DFT results

[MACE-MPA-0 (machine-learned potential)] V₅RhZn₂ [P4̄m2]: unit cell volume = 107.7 Å³, number of formula units Z = 1
[r2SCAN] NaCrP₂S₇ [C2]: conventional cell volume = 521.2 Å³, number of formula units Z = 2, volume per atom = 23.69 Å³
[r2SCAN] La₃YSb₄ [Cmmm]: unit cell volume (16 atoms) = 543.2 Å³, volume per atom = 33.95 Å³
[MACE-MPA-0+D3(BJ) (machine-learned potential)] rock-salt RbBr [Fm-3m]: unit cell volume = 323.3 Å³, number of atoms in the cell = 8, volume per atom = 40.42 Å³
[PBEsol] Cu2HgSnTe4 [I-42m]: unit cell volume = 472.5 Å³, number of atoms in the cell = 16
[r2SCAN+U] CoMn(TeO₃)₂ [Pmc2₁]: volume of the unit cell = 309.6 Å³, number of atoms in the cell = 20
[vdW-DF2] B20 CoSi: volume of the unit cell = 92.48 Å³, number of atoms in the cell = 8
[HISS] CuZnInSe3 [Cm]: conventional cell volume = 287.1 Å³, number of formula units Z = 2, volume per atom = 23.92 Å³
[r2SCAN] FeCo₆Ge [P6̄m2]: unit cell volume = 89.22 Å³, number of formula units Z = 1
[PBE] fayalite (Fe₂SiO₄): unit-cell volume = 306.9 Å³, number of formula units Z = 4
[MACE-MPA-0 (machine-learned potential)] Sc₂InN₃ [P3̄m1]: volume of the conventional unit cell = 72.02 Å³, number of formula units Z = 1
[LDA] Ta₂WGe₂Si₄ [C222]: unit cell volume = 257.7 Å³, number of atoms in the cell = 18
[r2SCAN+rVV10] NiTe [R3̄m]: cell volume (hexagonal axes, Z = 6) = 237.2 Å³
[rev-vdW-DF2] TaB₂F₈ [C2/m]: volume of the conventional unit cell = 301.4 Å³, number of atoms in the cell = 22
[r2SCAN-L] HfCuSn [P6̄m2]: volume of the conventional unit cell (6 atoms) = 111.2 Å³
[r2SCAN] Ni4AlAs3 [P-6m2]: cell volume V = 111.4 Å³, number of formula units Z = 1
[HISS] HfRhCuSn [F4̄3m]: conventional cell volume = 261.4 Å³, number of formula units Z = 4
[PBEsol] BaCaScNbO₆ [R3]: conventional cell volume (hexagonal axes, 30 atoms) = 393.5 Å³
[r2SCAN] Sc6O5N [C2/m]: cell volume V = 266.2 Å³, number of atoms in the cell = 24
[PET-OMAD-S (machine-learned potential)] AlRh [I41/amd]: volume of the conventional unit cell (Z = 4) = 108.8 Å³, volume per atom = 13.60 Å³
[r2SCAN] HgZn₂Sb₃ [P2₁/c]: cell volume V (Z = 4) = 659.0 Å³, volume per atom = 27.46 Å³
[PBEsol] Pb4S2SeTe [I-42m]: volume of the unit cell = 615.7 Å³, number of formula units Z = 2, volume per atom = 38.48 Å³
[MACE-MPA-0 (machine-learned potential)] Zn₄SSeTe₂ [P3m1]: cell volume (8 atoms) = 206.9 Å³
[PBEsol] HfTiGeSiO₈ [Pm]: unit-cell volume = 119.9 Å³, number of formula units Z = 1
[PET-OMAD-S (machine-learned potential)] SrAg₂Ga₃ [P6/mmm]: unit-cell volume = 117.4 Å³, number of atoms in the cell = 6
[PBE] Na₂Be₅P₄ [P4̄m2]: volume of the unit cell = 160.4 Å³, number of formula units Z = 1
[MACE-MPA-0 (machine-learned potential)] Li9Si4 [P63/mmc]: cell volume (Z = 2) = 396.0 Å³
[PBEsol] Na₆AsPS₈ [Pm]: volume of the conventional unit cell (16 atoms) = 419.2 Å³, volume per atom = 26.20 Å³
[r2SCAN+rVV10] Cs₂LiVO₄ [Cmc2₁]: volume of the unit cell (32 atoms) = 588.2 Å³, volume per atom = 18.38 Å³
[HSE06] rhombohedral LaOF: volume of the unit cell (hexagonal axes, 18 atoms) = 286.0 Å³, volume per atom = 15.89 Å³
[r2SCAN+rVV10] Pb2PtCl6 [P21/c]: volume of the conventional unit cell = 454.5 Å³, number of formula units Z = 2
[r2SCAN+D4] β-HfNI: volume of the conventional unit cell (hexagonal axes, 18 atoms) = 375.7 Å³